Simulation summary

When Dy3Ni4Si4 (Immm) is calculated with DFT-r2SCAN (remark: 4f levels left out), the calculated E_gap is 0.00 eV. When CeHoEr2N4 (P2/m) is calculated with DFT-r2SCAN (remark: 4f levels left out), the calculated E_gap is 0.00 eV.